First-principles data

Compound & Space group & Functional & Remark & Result \\
\hline
Cs$_{2}$Sc$_{2}$Sb$_{2}$O$_{7}$ & P-3m1 & r²SCAN shifted to the HSE06 gap & - & onset of direct absorption at 1 per μm 4.84 eV; calculated onset above band gap 0.18 eV; onset of direct absorption at 10 per μm 4.97 eV; direct absorption at 589 nm 0.00 per μm; efficiency of an ideal solar cell 0.5 μm thick by direct absorption 0.0 % \\
C$_{18}$H$_{15}$BrF$_{3}$NO & P1 & r²SCAN+rVV10 shifted to the HSE06 gap & - & onset of direct absorption at 1 per μm 4.54 eV; calculated onset above band gap 0.02 eV; onset of direct absorption at 10 per μm 4.76 eV; direct absorption at 589 nm 0.00 per μm; efficiency of an ideal solar cell 0.5 μm thick by direct absorption 0.0 % \\
C$_{22}$H$_{28}$Br$_{2}$N$_{4}$O$_{2}$PtS$_{2}$ & P-1 & r²SCAN+rVV10 shifted to the HSE06 gap & - & onset of direct absorption at 1 per μm 3.26 eV; calculated onset above band gap 0.01 eV; direct absorption at 589 nm 0.00 per μm; efficiency of an ideal solar cell 0.5 μm thick by direct absorption 2.4 % \\
BaSrGeS$_{4}$ & P2$_{1}$/m & r²SCAN+rVV10 shifted to the HSE06 gap & - & onset of direct absorption at 1 per μm 3.65 eV; calculated onset above band gap 0.11 eV; onset of direct absorption at 10 per μm 4.46 eV; direct absorption at 589 nm 0.00 per μm; efficiency of an ideal solar cell 0.5 μm thick by direct absorption 0.6 % \\
CaAlIO$_{6}$ & P-31c & r²SCAN shifted to the HSE06 gap & - & onset of direct absorption at 1 per μm 5.41 eV; calculated onset above band gap 0.35 eV; onset of direct absorption at 10 per μm 5.75 eV; direct absorption at 589 nm 0.00 per μm; efficiency of an ideal solar cell 0.5 μm thick by direct absorption 0.0 % \\
IrP$_{3}$O$_{9}$ & Cc & r²SCAN shifted to the HSE06 gap & - & onset of direct absorption at 1 per μm 4.40 eV; calculated onset above band gap 0.09 eV; onset of direct absorption at 10 per μm 4.63 eV; direct absorption at 589 nm 0.00 per μm; efficiency of an ideal solar cell 0.5 μm thick by direct absorption 0.0 % \\
K$_{2}$CuTaSe$_{4}$ & Fddd & r²SCAN+rVV10 shifted to the HSE06 gap & - & onset of direct absorption at 1 per μm 3.07 eV; calculated onset above band gap 0.18 eV; onset of direct absorption at 10 per μm 3.28 eV; direct absorption at 589 nm 0.00 per μm; efficiency of an ideal solar cell 0.5 μm thick by direct absorption 3.9 % \\
FeB$_{12}$H$_{12}$ & P-1 & r²SCAN+rVV10 shifted to the HSE06 gap & - & onset of direct absorption at 1 per μm 4.69 eV; calculated onset above band gap 1.29 eV; onset of direct absorption at 10 per μm 4.73 eV; direct absorption at 589 nm 0.00 per μm; efficiency of an ideal solar cell 0.5 μm thick by direct absorption 0.1 % \\
PbIBr & P3m1 & r²SCAN+rVV10 shifted to the HSE06 gap & - & onset of direct absorption at 1 per μm 3.44 eV; calculated onset above band gap 0.27 eV; onset of direct absorption at 10 per μm 3.80 eV; direct absorption at 589 nm 0.00 per μm; efficiency of an ideal solar cell 0.5 μm thick by direct absorption 1.8 % \\
LaPrH$_{2}$Cl$_{4}$ & P-6m2 & r²SCAN+rVV10 shifted to the HSE06 gap & 4f levels left out & onset of direct absorption at 1 per μm 5.48 eV; calculated onset above band gap 0.06 eV; onset of direct absorption at 10 per μm 5.53 eV; direct absorption at 589 nm 0.00 per μm; efficiency of an ideal solar cell 0.5 μm thick by direct absorption 0.0 % \\
CaBi6V4O20 & P-1 & r²SCAN shifted to the HSE06 gap & - & onset of direct absorption at 1 per μm 4.09 eV; calculated onset above band gap 0.10 eV; onset of direct absorption at 10 per μm 4.32 eV; direct absorption at 589 nm 0.00 per μm; efficiency of an ideal solar cell 0.5 μm thick by direct absorption 0.0 % \\
NaLiO & P4/nmm & r²SCAN shifted to the HSE06 gap & - & onset of direct absorption at 1 per μm 5.11 eV; calculated onset above band gap 0.01 eV; onset of direct absorption at 10 per μm 5.51 eV; direct absorption at 589 nm 0.00 per μm; efficiency of an ideal solar cell 0.5 μm thick by direct absorption 0.0 % \\
KAgPuBr$_{5}$ & C2/c & r²SCAN+rVV10 shifted to the HSE06 gap & - & onset of direct absorption at 1 per μm 3.25 eV; calculated onset above band gap 0.05 eV; onset of direct absorption at 10 per μm 5.58 eV; direct absorption at 589 nm 0.00 per μm; efficiency of an ideal solar cell 0.5 μm thick by direct absorption 1.8 % \\
BaAg$_{2}$CuF$_{6}$ & P2$_{1}$/c & r²SCAN shifted to the HSE06 gap & - & onset of direct absorption at 1 per μm 3.78 eV; calculated onset above band gap 0.12 eV; onset of direct absorption at 10 per μm 7.07 eV; direct absorption at 589 nm 0.00 per μm; efficiency of an ideal solar cell 0.5 μm thick by direct absorption 0.3 % \\
BaPbNiF$_{6}$ & P3 & r²SCAN+U shifted to the HSE06 gap & - & onset of direct absorption at 1 per μm 6.14 eV; calculated onset above band gap 0.07 eV; onset of direct absorption at 10 per μm 6.82 eV; direct absorption at 589 nm 0.00 per μm; efficiency of an ideal solar cell 0.5 μm thick by direct absorption 0.0 % \\
Rb3W2Cl9 & P63/mmc & r²SCAN+U+rVV10 shifted to the HSE06 gap & - & onset of direct absorption at 1 per μm 3.21 eV; calculated onset above band gap 0.11 eV; onset of direct absorption at 10 per μm 3.40 eV; direct absorption at 589 nm 0.00 per μm; efficiency of an ideal solar cell 0.5 μm thick by direct absorption 2.6 % \\
Sr3Ta6Si4O26 & P-62m & r²SCAN shifted to the HSE06 gap & - & onset of direct absorption at 1 per μm 5.13 eV; calculated onset above band gap 0.38 eV; onset of direct absorption at 10 per μm 5.48 eV; direct absorption at 589 nm 0.00 per μm; efficiency of an ideal solar cell 0.5 μm thick by direct absorption 0.0 % \\
SrCr$_{2}$SnO$_{6}$ & R3 & r²SCAN+U shifted to the HSE06 gap & - & onset of direct absorption at 1 per μm 3.90 eV; calculated onset above band gap 0.34 eV; onset of direct absorption at 10 per μm 4.42 eV; direct absorption at 589 nm 0.00 per μm; efficiency of an ideal solar cell 0.5 μm thick by direct absorption 0.1 % \\
C$_{7}$H$_{8}$ClNOZn & P2$_{1}$2$_{1}$2$_{1}$ & r²SCAN+rVV10 shifted to the HSE06 gap & - & onset of direct absorption at 1 per μm 4.79 eV; calculated onset above band gap 0.24 eV; onset of direct absorption at 10 per μm 4.93 eV; direct absorption at 589 nm 0.00 per μm; efficiency of an ideal solar cell 0.5 μm thick by direct absorption 0.0 % \\
VP2O4Cl7 & P-1 & r²SCAN+rVV10 shifted to the HSE06 gap & - & onset of direct absorption at 1 per μm 3.18 eV; calculated onset above band gap 0.02 eV; onset of direct absorption at 10 per μm 3.19 eV; direct absorption at 589 nm 0.00 per μm; efficiency of an ideal solar cell 0.5 μm thick by direct absorption 2.9 % \\
CsAgBe$_{2}$F$_{6}$ & C2/c & r²SCAN shifted to the HSE06 gap & - & onset of direct absorption at 1 per μm 6.98 eV; calculated onset above band gap 1.59 eV; onset of direct absorption at 10 per μm 8.47 eV; direct absorption at 589 nm 0.00 per μm; efficiency of an ideal solar cell 0.5 μm thick by direct absorption 0.0 % \\
Na2LiNpBr6 & R3 & r²SCAN+rVV10 shifted to the HSE06 gap & - & onset of direct absorption at 1 per μm 4.91 eV; calculated onset above band gap 1.17 eV; onset of direct absorption at 10 per μm 5.05 eV; direct absorption at 589 nm 0.00 per μm; efficiency of an ideal solar cell 0.5 μm thick by direct absorption 0.1 % \\
TlZrF5 & P21/c & r²SCAN shifted to the HSE06 gap & - & onset of direct absorption at 1 per μm 5.99 eV; calculated onset above band gap 0.08 eV; onset of direct absorption at 10 per μm 6.11 eV; direct absorption at 589 nm 0.00 per μm; efficiency of an ideal solar cell 0.5 μm thick by direct absorption 0.0 % \\
RbLiMnBr$_{4}$ & P2$_{1}$/m & r²SCAN+U+rVV10 shifted to the HSE06 gap & - & onset of direct absorption at 1 per μm 4.83 eV; calculated onset above band gap 0.12 eV; onset of direct absorption at 10 per μm 5.46 eV; direct absorption at 589 nm 0.00 per μm; efficiency of an ideal solar cell 0.5 μm thick by direct absorption 0.0 % \\
Ruddlesden-Popper K$_{3}$Zn$_{2}$F$_{7}$ & - & r²SCAN shifted to the HSE06 gap & - & onset of direct absorption at 1 per μm 8.25 eV; calculated onset above band gap 1.62 eV; onset of direct absorption at 10 per μm 8.61 eV; direct absorption at 589 nm 0.00 per μm; efficiency of an ideal solar cell 0.5 μm thick by direct absorption 0.0 % \\
PbZr$_{3}$O$_{7}$ & P2$_{1}$/m & r²SCAN shifted to the HSE06 gap & - & onset of direct absorption at 1 per μm 4.74 eV; calculated onset above band gap 0.50 eV; onset of direct absorption at 10 per μm 5.19 eV; direct absorption at 589 nm 0.00 per μm; efficiency of an ideal solar cell 0.5 μm thick by direct absorption 0.0 % \\
C$_{5}$H$_{6}$F$_{6}$O$_{2}$ & P1 & r²SCAN+rVV10 shifted to the HSE06 gap & - & onset of direct absorption at 1 per μm 7.77 eV; calculated onset above band gap 0.11 eV; onset of direct absorption at 10 per μm 8.76 eV; direct absorption at 589 nm 0.00 per μm; efficiency of an ideal solar cell 0.5 μm thick by direct absorption 0.0 % \\
monoclinic AlNbO4 & C2/m & r²SCAN shifted to the HSE06 gap & - & onset of direct absorption at 1 per μm 4.94 eV; calculated onset above band gap 0.26 eV; onset of direct absorption at 10 per μm 5.35 eV; direct absorption at 589 nm 0.00 per μm; efficiency of an ideal solar cell 0.5 μm thick by direct absorption 0.0 % \\
CaFe3Si4O12 & C2 & r²SCAN+U shifted to the HSE06 gap & - & onset of direct absorption at 1 per μm 3.34 eV; calculated onset above band gap 0.18 eV; onset of direct absorption at 10 per μm 6.48 eV; direct absorption at 589 nm 0.00 per μm; efficiency of an ideal solar cell 0.5 μm thick by direct absorption 1.1 % \\
Cs2Na2CeO4 & C2/m & r²SCAN shifted to the HSE06 gap & - & onset of direct absorption at 1 per μm 4.31 eV; calculated onset above band gap 0.21 eV; onset of direct absorption at 10 per μm 4.49 eV; direct absorption at 589 nm 0.00 per μm; efficiency of an ideal solar cell 0.5 μm thick by direct absorption 0.0 % \\
NaGaGeO$_{4}$ & I-4 & r²SCAN shifted to the HSE06 gap & - & onset of direct absorption at 1 per μm 5.36 eV; calculated onset above band gap 0.13 eV; onset of direct absorption at 10 per μm 5.86 eV; direct absorption at 589 nm 0.00 per μm; efficiency of an ideal solar cell 0.5 μm thick by direct absorption 0.0 % \\
C9H9CrNO7 & Cc & r²SCAN+rVV10 shifted to the HSE06 gap & - & onset of direct absorption at 1 per μm 3.81 eV; calculated onset above band gap 0.02 eV; onset of direct absorption at 10 per μm 3.86 eV; direct absorption at 589 nm 0.00 per μm; efficiency of an ideal solar cell 0.5 μm thick by direct absorption 0.2 % \\